DFT results

At the r2SCAN+U level, Ba3Cu26O16 (R32) shows a calculated VBM–CBM gap of 1.26 eV.
At the r²SCAN level, AgGa5Al2 (P1) shows a ΔEf of 0.09 eV atom⁻¹.
According to PBEsol, KTlO2 (P-3m1) (remark: doubtful) has an ε(0) of 13.6.
According to r²SCAN, SrAg₃In₂ (P6₃/mmc, hexagonal) has a ΔEf of -0.25 eV atom⁻¹.
According to r²SCAN, the (010) surface of Ta5Nb3O12 (P1) has a γ_surf of 1.08 J m⁻².
According to r²SCAN, BaMn₂AsP (I4mm, tetragonal) has a pressure derivative of the band gap of -48.8 meV/GPa, a calculated volumetric deformation potential of the energy gap of 2.55 eV, a calculated hydrostatic deformation potential of the lowest direct gap (dE/d ln V) of 1.88 eV, a d ln M/d ln V of 0.38 and a bulk modulus of elasticity of 52.2 GPa.
According to HSE06, SrCu2O3 (Cmmm) (temperature: 300) has a four-phonon scattering rate normalized to the total rate for heat-carrying phonons at 300 K (BTE at the HSE06 level) of 8.1 % and a phonon MFP at 50% of cumulative κL at 300 K from the HSE06 Boltzmann transport equation of 14.0 nm.
At the r²SCAN level, Y₅Si₆ (Cmmm, orthorhombic) shows a magnetic moment per atom of 0.00 Bohr magnetons per atom.
At the r²SCAN level, a (103)-oriented MnCoAl₂ surface (P4/mmm, tetragonal) shows a work function Φ of 4.39 eV.
At the r²SCAN level, Li4Ca3Ge2N6 (C2/m) shows an energy separation between the two highest valence bands of 0.19 eV.
According to r²SCAN, Zr₂Pt₉Ge (P4/mmm, tetragonal) has a L* (CIELAB colour) of 80, a CIELAB a* (+ red, − green) of 1, a CIE b* of -2 and a CIELAB chroma C* of 3.
According to r2SCAN+rVV10, BaBi3Sb (P-1) has a calculated VBM–CBM gap of 0.00 eV.
According to PET-MAD-S 1.6 (machine-learned potential), zinc-blende boron nitride (+2.4% uniaxial strain along [001]) has an E_strain of 7.042 meV/atom and a stress along the uniaxial loading direction (positive for tension) of 16.12 GPa.
At the r²SCAN level, SrNpO₃ (Imma, orthorhombic) shows an electron effective mass along c of 2.8 mₑ, a me*[100] of 3.8 mₑ and a me* along b of 5.0 mₑ.
According to PBEsol, SnMg₃SeTe₃ (Pmm2, orthorhombic) (remark: doubtful) has a relative permittivity εr (electronic contribution, averaged over directions) of 6.934 and a polarization-averaged long-wavelength refractive index of 2.633.
According to HSE06, La₆Te₄SO (C2/m, monoclinic) has a ΔEf of -1.98 eV atom⁻¹.